DFT results

* monoclinic Li3MgOsO5 (lithium magnesium osmium oxide) (space group #15): r2SCAN meta-GGA total spin moment 3.0 μB/formula unit
* Li2Ti4N5 (space group P-3m1): DFT (PBEsol) total spin moment 0.00 μB/formula unit
* FeV2O4 (space group Fd-3m): r2SCAN0 total spin moment 8.00 μB/formula unit
* cubic intermetallic CoPt3Al4 (space group #229): r2SCAN meta-GGA total spin moment 1.63 μB/formula unit
* CoOCl (space group Pmmn): r2SCAN+U+rVV10 total spin moment 0.00 μB/formula unit
* tetragonal AuCuAgNaS2 (space group #119): r2SCAN meta-GGA total spin moment 0.00 μB/formula unit
* orthorhombic NbMoO4 (niobium molybdenum oxide) (space group #65): r2SCAN meta-GGA total spin moment 0.00 μB/formula unit
* rhombohedral Bi2CoGeO6 (space group #146): DFT (PBE) (remark: another spin order may be lower) total spin moment 3.0 μB/formula unit
* orthorhombic intermetallic Co4Rh5Pt (space group #38): DFT (PBEsol) total spin moment 10.22 μB/formula unit
* tetragonal AgBaSF (space group #129): r2SCAN+rVV10 total spin moment 0.00 μB/formula unit
* shcherbinaite (vanadium(V) oxide): r2SCAN meta-GGA total spin moment 0.00 μB/formula unit
* cubic intermetallic LaCe3Ni4Bi4 (space group #215): HSE06 hybrid DFT (remark: another spin order may be lower) total spin moment 3.0 μB/formula unit
* (C3H9S)2(B12H12) (space group R-3): r2SCAN+rVV10 total spin moment 0.00 μB/formula unit
* monoclinic Ni3CoF4Br4 (space group #8): r2SCAN meta-GGA (remark: not the ground state) total spin moment 9.0 μB/formula unit
* monoclinic LiCuO2 (lithium copper oxide) (space group #12): r2SCAN+U+rVV10 total spin moment 0.00 μB/formula unit
* Th6Mn23-type Lu6Fe23 (space group Fm-3m): r2SCAN meta-GGA total spin moment 54.28 μB/formula unit
* trigonal ReSnS2Se2 (space group #156): DFT-LDA (remark: another spin order may be lower) total spin moment 0.80 μB/formula unit
* trigonal SrMg2N2 (strontium magnesium nitride) (space group #164): r2SCAN+rVV10 total spin moment 0.00 μB/formula unit
* cubic intermetallic Fe2Pd (space group #227): r2SCAN meta-GGA total spin moment 5.96 μB/formula unit
* hexagonal Fe2GaC (iron gallium carbide) (space group #194): r2SCAN+SOC (remark: not the ground state) total spin moment 3.01 μB/formula unit
* BiPtCr2O8 (space group Cmmm): r2SCAN+U total spin moment 5.00 μB/formula unit
* hexagonal intermetallic Sc5Ga3 (space group #193): HSEsol total spin moment 0.00 μB/formula unit
* trigonal Mn2GeI6 (space group #162): LDA (VWN) (remark: not the ground state) total spin moment 10.00 μB/formula unit
* cubic cerium dialuminide (space group #227): MS2 total spin moment 1.06 μB/formula unit